{"compound": "InCd2LiTe4", "space_group": "I-42m, #121", "method": "strained cells' stresses (r²SCAN+rVV10)", "P-wave modulus (AMSET input) [GPa]": 51}
{"compound": "PbSnSSe", "space_group": "Cm, #8", "method": "r2SCAN", "ρ [g/cm3]": 6.588, "average distance from each atom to its closest neighbor [Å]": 2.805, "length of lattice vector a [Å]": 14.42, "lattice parameter b [Å]": 4.230, "cell length c [Å]": 7.302, "conventional-cell β [degrees]": 98.47}